Computed values

When AuSnSb (space group P4/nmm) is calculated with optPBE-vdW, the conventional cell volume is 162.6 Å³ and the number of formula units Z is 2.
We ran DFT (LDA) on Li2HfI6 (space group No. 162) and found that its conventional cell volume is 278.9 Å³, its number of atoms in the cell is 9 and its volume per atom is 30.99 Å³.
When AgAuSn (space group No. 216) is calculated with WC, the conventional cell volume is 263.2 Å³ and the number of formula units Z is 4.
When SrCo3Al2 (space group No. 191) is calculated with DFT-r2SCAN, the conventional cell volume (6 atoms) is 98.47 Å³ and the volume per atom is 16.41 Å³.
When magnesium selenide (MgSe) (space group No. 160) is calculated with DFT-PBEsol, the conventional cell volume (hexagonal axes, Z = 9) is 470.9 Å³.
When PbSn3O4 (space group No. 25) is calculated with PBE+D3(BJ), the conventional cell volume (Z = 1) is 145.5 Å³ and the volume per atom is 18.19 Å³.
We ran DFT-r2SCAN on Zr2TaRu6Al3 (space group No. 65) and found that its conventional cell volume is 361.7 Å³ and its number of formula units Z is 2.
When Zr10Te11 (space group No. 160) is calculated with DFT-r2SCAN, the conventional cell volume (hexagonal axes) is 1596 Å³, the number of formula units Z is 3 and the volume per atom is 25.34 Å³.
We ran DFT-r2SCAN on orthorhombic barium difluoride (space group No. 62) and found that its conventional cell volume is 214.6 Å³ and its number of formula units Z is 4.
When cesium hydrogen sulfide (CsHS) (space group No. 160) is calculated with DFT-r2SCAN, the conventional cell volume (hexagonal axes) is 280.1 Å³ and the number of formula units Z is 3.
We ran DFT-r2SCAN on Lu15AgBi16O48 (space group No. 1) and found that its conventional cell volume is 1230 Å³ and its number of atoms in the cell is 80.
We ran PET-OMAD-S (machine-learned potential) on B6Bi (space group R-3m) and found that its conventional cell volume (hexagonal axes, 42 atoms) is 444.2 Å³ and its volume per atom is 10.58 Å³.
We ran DFT-r2SCAN on HfPt8 (space group No. 139) and found that its conventional cell volume is 281.5 Å³ and its number of formula units Z is 2.
When Sc7ZrAs8 (space group No. 225) is calculated with DFT-r2SCAN, the conventional cell volume is 1308 Å³ and the number of formula units Z is 4.
We ran DFT-PBE on WPt (space group No. 51) and found that its conventional cell volume (Z = 2) is 62.16 Å³ and its volume per atom is 15.54 Å³.
When WMo (space group No. 65) is calculated with DFT-PBE, the conventional cell volume is 63.74 Å³ and the number of formula units Z is 2.
We ran DFT-HSE06 on Au2Pt (space group No. 71) and found that its conventional cell volume is 100.0 Å³ and its number of atoms in the cell is 6.
We ran optB88-vdW on Ti3Zr (space group No. 25) and found that its conventional cell volume is 74.43 Å³ and its number of atoms in the cell is 4.
We ran DFT-r2SCAN on LiLuTi2O6 (space group No. 146) and found that its conventional cell volume (hexagonal axes) is 333.0 Å³, its number of formula units Z is 3 and its volume per atom is 11.10 Å³.
We ran HSEsol on Rb2WCl6 (space group No. 139) and found that its conventional cell volume is 499.3 Å³ and its number of atoms in the cell is 18.
We ran DFT-r2SCAN on BaMgZn2Al2 (space group No. 164) and found that its conventional cell volume is 137.2 Å³ and its number of atoms in the cell is 6.
We ran DFT-r2SCAN on Ag7TaS6 (space group Pc) and found that its conventional cell volume is 598.9 Å³, its number of formula units Z is 2 and its volume per atom is 21.39 Å³.
When Cu2Al (space group No. 225) is calculated with DFT (LDA), the conventional cell volume is 169.9 Å³ and the number of formula units Z is 4.
We ran r2SCAN+rVV10 on CoTaTe2 (space group No. 156) and found that its conventional cell volume (Z = 1) is 94.64 Å³.
When ZrNiCuAl (space group No. 216) is calculated with rev-vdW-DF2, the conventional cell volume (Z = 4) is 232.8 Å³.
When NiBTe3 (space group P-1) is calculated with r2SCAN+rVV10, the conventional cell volume (Z = 8) is 909.6 Å³.
We ran DFT-r2SCAN on Hf2N2O (space group No. 12) and found that its conventional cell volume is 269.7 Å³, its number of formula units Z is 4 and its volume per atom is 13.49 Å³.
When C7H8O3S (space group No. 19) is calculated with r2SCAN+rVV10, the conventional cell volume (Z = 4) is 698.4 Å³.
When CrTaTe4 (space group Cmmm) is calculated with SevenNet-l3i5 (machine-learned potential), the conventional cell volume (Z = 2) is 345.1 Å³.
When Ti2Al3Ru3 (space group No. 166) is calculated with PET-OMat-S (machine-learned potential), the conventional cell volume (hexagonal axes, Z = 6) is 716.2 Å³.
We ran PET-OMat-S (machine-learned potential) on Ni3AuAl2 (space group No. 191) and found that its conventional cell volume (Z = 1) is 88.70 Å³ and its volume per atom is 14.78 Å³.
We ran PET-OMAD-S (machine-learned potential) on disodium tellurite (Na2TeO3) (space group No. 28) and found that its conventional cell volume is 187.5 Å³ and its number of atoms in the cell is 12.